Simulation summary

When MgPd15Cu4 (space group P4/mmm) is calculated with r2SCAN, the ε<sub>1</sub> at 633 nm is -13 and the imaginary part of the dielectric function at 633 nm is 18.

We ran r2SCAN on tetragonal Cu<sub>3</sub>Ge<sub>4</sub>IrSr<sub>2</sub> (space group P-4m2) and found that its ε<sub>1</sub> at 633 nm is -9.6 and its imaginary part of the dielectric function at 633 nm is 10.

We ran r2SCAN on hexagonal NdPdTl (space group P-62m) and found that its ε<sub>1</sub> at 633 nm is 0.89 and its imaginary part of the dielectric function at 633 nm is 22.

We ran r2SCAN on tetragonal AsS<sub>3</sub>Y<sub>4</sub> (space group I4/mmm) and found that its ε<sub>1</sub> at 633 nm is -3.2 and its imaginary part of the dielectric function at 633 nm is 1.3.

When monoclinic Au<sub>2</sub>Ga<sub>5</sub>Mg<sub>5</sub> (space group C2/m) is calculated with r2SCAN, the ε<sub>1</sub> at 633 nm is -13 and the imaginary part of the dielectric function at 633 nm is 25.

We ran r2SCAN on Sc3S4 (space group I4/mmm) and found that its ε<sub>1</sub> at 633 nm is 5.0 and its imaginary part of the dielectric function at 633 nm is 0.91.

We ran r2SCAN on hexagonal BaCdGe (space group P6<sub>3</sub>/mmc) and found that its ε<sub>1</sub> at 633 nm is -1.3 and its imaginary part of the dielectric function at 633 nm is 17.

When cubic CrMnVW (space group F-43m) is calculated with r2SCAN, the ε<sub>1</sub> at 633 nm is 14 and the imaginary part of the dielectric function at 633 nm is 36.

We ran r2SCAN on orthorhombic BaPdS<sub>3</sub>Y (space group Cmcm) and found that its ε<sub>1</sub> at 633 nm is 5.3 and its imaginary part of the dielectric function at 633 nm is 1.3.

We ran r2SCAN+rVV10 on monoclinic Ba<sub>6</sub>Br<sub>5</sub>Ga (space group C2/m) and found that its ε<sub>1</sub> at 633 nm is -0.34 and its imaginary part of the dielectric function at 633 nm is 5.2.

We ran r2SCAN on orthorhombic Nb<sub>2</sub>RhZn (space group Pmmm) and found that its ε<sub>1</sub> at 633 nm is -5.5 and its imaginary part of the dielectric function at 633 nm is 26.

We ran r2SCAN on Zr4InC3 (space group P63/mmc) and found that its ε<sub>1</sub> at 633 nm is 4.5 and its imaginary part of the dielectric function at 633 nm is 19.

When tetragonal PtSi<sub>2</sub>Y<sub>2</sub> (space group P4/mbm) is calculated with r2SCAN, the ε<sub>1</sub> at 633 nm is 16 and the imaginary part of the dielectric function at 633 nm is 25.

When Y2Ru2Zn (space group Immm) is calculated with r2SCAN, the ε<sub>1</sub> at 633 nm is -0.04 and the imaginary part of the dielectric function at 633 nm is 17.

When tetragonal CuIr<sub>3</sub>La<sub>2</sub>Si<sub>4</sub> (space group P-4m2) is calculated with r2SCAN, the ε<sub>1</sub> at 633 nm is -5.2 and the imaginary part of the dielectric function at 633 nm is 12.

When tetragonal AlMg<sub>3</sub>Pt<sub>4</sub> (space group P4/mmm) is calculated with r2SCAN, the ε<sub>1</sub> at 633 nm is -8.1 and the imaginary part of the dielectric function at 633 nm is 15.

We ran r2SCAN on CaYPdPt (space group Amm2) and found that its ε<sub>1</sub> at 633 nm is -1.3 and its imaginary part of the dielectric function at 633 nm is 14.

When hexagonal Ca<sub>3</sub>Ga<sub>3</sub>Ge<sub>2</sub>Pt (space group P-62m) is calculated with r2SCAN, the ε<sub>1</sub> at 633 nm is 6.1 and the imaginary part of the dielectric function at 633 nm is 25.

We ran r2SCAN on hexagonal AsN<sub>2</sub>SiTi<sub>4</sub> (space group P-6m2) and found that its ε<sub>1</sub> at 633 nm is 1.5 and its imaginary part of the dielectric function at 633 nm is 28.

We ran r2SCAN on orthorhombic Ba<sub>5</sub>CaMg<sub>6</sub> (space group Immm) and found that its ε<sub>1</sub> at 633 nm is -3.3 and its imaginary part of the dielectric function at 633 nm is 14.

We ran r2SCAN+rVV10 on monoclinic Au<sub>2</sub>Ba<sub>3</sub>Sb<sub>2</sub> (space group C2/m) and found that its ε<sub>1</sub> at 633 nm is 7.0 and its imaginary part of the dielectric function at 633 nm is 8.0.

We ran r2SCAN on tetragonal HfP<sub>2</sub> (hafnium diphosphide) (space group P4/nmm) and found that its ε<sub>1</sub> at 633 nm is 16 and its imaginary part of the dielectric function at 633 nm is 23.

When tetragonal AuBa<sub>2</sub>Bi<sub>4</sub>Pt<sub>3</sub> (space group P-4m2) is calculated with r2SCAN+rVV10, the ε<sub>1</sub> at 633 nm is -2.2 and the imaginary part of the dielectric function at 633 nm is 14.

We ran r2SCAN on tetragonal AuCaGePd (space group P4/nmm) and found that its ε<sub>1</sub> at 633 nm is -0.58 and its imaginary part of the dielectric function at 633 nm is 11.

When orthorhombic Ba<sub>3</sub>InIr<sub>3</sub> (space group Cmcm) is calculated with r2SCAN, the ε<sub>1</sub> at 633 nm is 4.5 and the imaginary part of the dielectric function at 633 nm is 15.

When orthorhombic Ge<sub>8</sub>RuY<sub>4</sub> (space group Pmm2) is calculated with r2SCAN, the ε<sub>1</sub> at 633 nm is -0.45 and the imaginary part of the dielectric function at 633 nm is 14.

When tetragonal Nb<sub>4</sub>O<sub>6</sub>Sr (space group P4/mmm) is calculated with r2SCAN, the ε<sub>1</sub> at 633 nm is 2.0 and the imaginary part of the dielectric function at 633 nm is 13.

We ran r2SCAN on rhombohedral In<sub>2</sub>S<sub>6</sub>Ta<sub>3</sub> (space group R32) and found that its ε<sub>1</sub> at 633 nm is 7.5 and its imaginary part of the dielectric function at 633 nm is 9.1.

We ran r2SCAN on Eu2AuGe3 (space group Fmmm) and found that its ε<sub>1</sub> at 633 nm is 9.9 and its imaginary part of the dielectric function at 633 nm is 17.

We ran r2SCAN on orthorhombic Ag<sub>4</sub>CaZn (space group Pmma) and found that its ε<sub>1</sub> at 633 nm is -18 and its imaginary part of the dielectric function at 633 nm is 9.2.

When hexagonal AgIn (space group P-6m2) is calculated with r2SCAN, the ε<sub>1</sub> at 633 nm is -26 and the imaginary part of the dielectric function at 633 nm is 20.

When tetragonal Ca<sub>2</sub>MgPt<sub>3</sub>Si<sub>4</sub> (space group P-4m2) is calculated with r2SCAN, the ε<sub>1</sub> at 633 nm is -8.2 and the imaginary part of the dielectric function at 633 nm is 11.